{"formula": "Mg4PtAu", "sg": "I4/mcm", "xc": "DFT (PBE)", "magnetic moment per formula unit [μB]": 0.00}
{"formula": "InAlP2", "sg": "P-4m2", "xc": "r2SCAN+rVV10", "magnetic moment per formula unit [μB]": 0.00}